crystal	space group	method	result
CaLa3Mg4	Pmmm	r2SCAN	orbital-resolved DOS at E<sub>F</sub> for Ca 3d (eV⁻¹ per Ca atom) 0.58; orbital-resolved DOS at E<sub>F</sub> for La 5d (eV⁻¹ per La atom) 1.47; orbital-resolved DOS at E<sub>F</sub> for La 4f (eV⁻¹ per La atom) 0.11
Ni<sub>6</sub>Ca<sub>2</sub>P<sub>3</sub>	P-62m	r2SCAN	orbital-resolved DOS at E<sub>F</sub> for Ca 3d (eV⁻¹ per Ca atom) 0.21; orbital-resolved DOS at E<sub>F</sub> for Ni 3d (eV⁻¹ per Ni atom) 0.45; orbital-resolved DOS at E<sub>F</sub> for P 3p (eV⁻¹ per P atom) 0.23
Ti4Sb2AsP	P-3m1	r2SCAN	orbital-resolved DOS at E<sub>F</sub> for Ti 3d (eV⁻¹ per Ti atom) 0.66; orbital-resolved DOS at E<sub>F</sub> for Sb 5s (eV⁻¹ per Sb atom) 0.006; orbital-resolved DOS at E<sub>F</sub> for Sb 5p (eV⁻¹ per Sb atom) 0.046; orbital-resolved DOS at E<sub>F</sub> for As 4s (eV⁻¹ per As atom) 0.00; orbital-resolved DOS at E<sub>F</sub> for As 4p (eV⁻¹ per As atom) 0.024; orbital-resolved DOS at E<sub>F</sub> for P 3p (eV⁻¹ per P atom) 0.023
In<sub>16</sub>Pt<sub>7</sub>Tb<sub>2</sub>	Cmmm	r2SCAN	orbital-resolved DOS at E<sub>F</sub> for Tb 5d (eV⁻¹ per Tb atom) 0.73; orbital-resolved DOS at E<sub>F</sub> for Pt 5d (eV⁻¹ per Pt atom) 0.21; orbital-resolved DOS at E<sub>F</sub> for In 5s (eV⁻¹ per In atom) 0.060; orbital-resolved DOS at E<sub>F</sub> for In 5p (eV⁻¹ per In atom) 0.34
InNb<sub>2</sub>Hf	Imm2	r2SCAN	orbital-resolved DOS at E<sub>F</sub> for Hf 5d (eV⁻¹ per Hf atom) 1.14; orbital-resolved DOS at E<sub>F</sub> for Nb 4d (eV⁻¹ per Nb atom) 1.10; orbital-resolved DOS at E<sub>F</sub> for In 5s (eV⁻¹ per In atom) 0.041; orbital-resolved DOS at E<sub>F</sub> for In 5p (eV⁻¹ per In atom) 0.34
ThRh2Si2	I4/mmm	r2SCAN	orbital-resolved DOS at E<sub>F</sub> for Th 6d (eV⁻¹ per Th atom) 0.62; orbital-resolved DOS at E<sub>F</sub> for Th 5f (eV⁻¹ per Th atom) 0.23; orbital-resolved DOS at E<sub>F</sub> for Rh 4d (eV⁻¹ per Rh atom) 0.60; orbital-resolved DOS at E<sub>F</sub> for Si 3p (eV⁻¹ per Si atom) 0.24
Co5Rh	C2/m	r2SCAN	orbital-resolved DOS at E<sub>F</sub> for Co 3d (eV⁻¹ per Co atom) 0.79; orbital-resolved DOS at E<sub>F</sub> for Rh 4d (eV⁻¹ per Rh atom) 0.64
LaSr<sub>3</sub>	P6<sub>3</sub>/mmc	r2SCAN	orbital-resolved DOS at E<sub>F</sub> for Sr 4d (eV⁻¹ per Sr atom) 0.82; orbital-resolved DOS at E<sub>F</sub> for La 5d (eV⁻¹ per La atom) 2.49; orbital-resolved DOS at E<sub>F</sub> for La 4f (eV⁻¹ per La atom) 0.051
Ru2RhAl3	P4/mmm	r2SCAN	orbital-resolved DOS at E<sub>F</sub> for Ru 4d (eV⁻¹ per Ru atom) 1.33; orbital-resolved DOS at E<sub>F</sub> for Rh 4d (eV⁻¹ per Rh atom) 0.39; orbital-resolved DOS at E<sub>F</sub> for Al 3p (eV⁻¹ per Al atom) 0.14
RhGa2Sn	Cmcm	r2SCAN	orbital-resolved DOS at E<sub>F</sub> for Rh 4d (eV⁻¹ per Rh atom) 0.26; orbital-resolved DOS at E<sub>F</sub> for Ga 4s (eV⁻¹ per Ga atom) 0.049; orbital-resolved DOS at E<sub>F</sub> for Ga 4p (eV⁻¹ per Ga atom) 0.24; orbital-resolved DOS at E<sub>F</sub> for Sn 5s (eV⁻¹ per Sn atom) 0.076; orbital-resolved DOS at E<sub>F</sub> for Sn 5p (eV⁻¹ per Sn atom) 0.19
RhVSb	F-43m	r2SCAN	orbital-resolved DOS at E<sub>F</sub> for V 3d (eV⁻¹ per V atom) 1.35; orbital-resolved DOS at E<sub>F</sub> for Rh 4d (eV⁻¹ per Rh atom) 0.19; orbital-resolved DOS at E<sub>F</sub> for Sb 5s (eV⁻¹ per Sb atom) 0.036; orbital-resolved DOS at E<sub>F</sub> for Sb 5p (eV⁻¹ per Sb atom) 0.13
Al<sub>2</sub>GaSc<sub>2</sub>	Amm2	r2SCAN	orbital-resolved DOS at E<sub>F</sub> for Sc 3d (eV⁻¹ per Sc atom) 0.95; orbital-resolved DOS at E<sub>F</sub> for Ga 4s (eV⁻¹ per Ga atom) 0.019; orbital-resolved DOS at E<sub>F</sub> for Ga 4p (eV⁻¹ per Ga atom) 0.22; orbital-resolved DOS at E<sub>F</sub> for Al 3p (eV⁻¹ per Al atom) 0.20
Ir<sub>3</sub>Li	Imm2	r2SCAN	orbital-resolved DOS at E<sub>F</sub> for Ir 5d (eV⁻¹ per Ir atom) 0.80
NpSi2	I41/amd	r2SCAN	orbital-resolved DOS at E<sub>F</sub> for Np 6d (eV⁻¹ per Np atom) 0.37; orbital-resolved DOS at E<sub>F</sub> for Np 5f (eV⁻¹ per Np atom) 1.03; orbital-resolved DOS at E<sub>F</sub> for Si 3p (eV⁻¹ per Si atom) 0.20
RhBa<sub>5</sub>I<sub>5</sub>	C2/m	r2SCAN+rVV10	orbital-resolved DOS at E<sub>F</sub> for Ba 5d (eV⁻¹ per Ba atom) 0.56; orbital-resolved DOS at E<sub>F</sub> for Rh 4d (eV⁻¹ per Rh atom) 0.088; orbital-resolved DOS at E<sub>F</sub> for I 5p (eV⁻¹ per I atom) 0.020
Pd<sub>2</sub>YGe<sub>2</sub>	I4/mmm	r2SCAN	orbital-resolved DOS at E<sub>F</sub> for Y 4d (eV⁻¹ per Y atom) 0.70; orbital-resolved DOS at E<sub>F</sub> for Pd 4d (eV⁻¹ per Pd atom) 0.35; orbital-resolved DOS at E<sub>F</sub> for Ge 4s (eV⁻¹ per Ge atom) 0.046; orbital-resolved DOS at E<sub>F</sub> for Ge 4p (eV⁻¹ per Ge atom) 0.35
Ir<sub>2</sub>CaBaN<sub>2</sub>	P-4m2	r2SCAN	orbital-resolved DOS at E<sub>F</sub> for Ba 5d (eV⁻¹ per Ba atom) 0.19; orbital-resolved DOS at E<sub>F</sub> for Ca 3d (eV⁻¹ per Ca atom) 0.13; orbital-resolved DOS at E<sub>F</sub> for Ir 5d (eV⁻¹ per Ir atom) 0.42; orbital-resolved DOS at E<sub>F</sub> for N 2p (eV⁻¹ per N atom) 0.20
Co<sub>5</sub>Mn	C2/m	r2SCAN	orbital-resolved DOS at E<sub>F</sub> for Mn 3d (eV⁻¹ per Mn atom) 0.33; orbital-resolved DOS at E<sub>F</sub> for Co 3d (eV⁻¹ per Co atom) 0.77
Sn<sub>2</sub>NiTi<sub>5</sub>	Pm	r2SCAN	orbital-resolved DOS at E<sub>F</sub> for Ti 3d (eV⁻¹ per Ti atom) 0.60; orbital-resolved DOS at E<sub>F</sub> for Ni 3d (eV⁻¹ per Ni atom) 0.41; orbital-resolved DOS at E<sub>F</sub> for Sn 5s (eV⁻¹ per Sn atom) 0.008; orbital-resolved DOS at E<sub>F</sub> for Sn 5p (eV⁻¹ per Sn atom) 0.11
Mg<sub>3</sub>Sb	Pm-3m	r2SCAN	orbital-resolved DOS at E<sub>F</sub> for Sb 5s (eV⁻¹ per Sb atom) 0.067; orbital-resolved DOS at E<sub>F</sub> for Sb 5p (eV⁻¹ per Sb atom) 0.16
ZnPd<sub>3</sub>Mg<sub>2</sub>	Cmmm	r2SCAN	orbital-resolved DOS at E<sub>F</sub> for Pd 4d (eV⁻¹ per Pd atom) 0.10; orbital-resolved DOS at E<sub>F</sub> for Zn 3d (eV⁻¹ per Zn atom) 0.006
CdZr<sub>2</sub>	I4/mmm	r2SCAN	orbital-resolved DOS at E<sub>F</sub> for Zr 4d (eV⁻¹ per Zr atom) 1.02; orbital-resolved DOS at E<sub>F</sub> for Cd 4d (eV⁻¹ per Cd atom) 0.010
Ni<sub>4</sub>Mg<sub>2</sub>C	I4<sub>1</sub>/amd	r2SCAN	orbital-resolved DOS at E<sub>F</sub> for Ni 3d (eV⁻¹ per Ni atom) 0.62; orbital-resolved DOS at E<sub>F</sub> for C 2p (eV⁻¹ per C atom) 0.47
Hf<sub>3</sub>SiC<sub>2</sub>	P6<sub>3</sub>/mmc	r2SCAN	orbital-resolved DOS at E<sub>F</sub> for Hf 5d (eV⁻¹ per Hf atom) 0.39; orbital-resolved DOS at E<sub>F</sub> for Si 3p (eV⁻¹ per Si atom) 0.20; orbital-resolved DOS at E<sub>F</sub> for C 2p (eV⁻¹ per C atom) 0.066